Formula	Space group	Method	First-shell Br bond distance (max.) [Å]
UO2Br	Cmcm	rVV10	3.062